First-principles data

compound, symmetry, case, method, result
MoTe2, P21/m, +3.38% shear strain between [001] and [010], optPBE-vdW, average DOS within approximately ±0.4 eV of the Fermi level 0.366 states/eV per atom
Ag3SCl, P21, -, r²SCAN, mean Ag Bader volume 20.2 Å^3; mean S Bader volume 21.2 Å^3; mean Cl Bader volume 26.8 Å^3